Simulation summary

Ta₂MoGa (P4/mmm)
functional: r2SCAN+SOC
cell volume V: 66.05 Å³
number of atoms in the cell: 4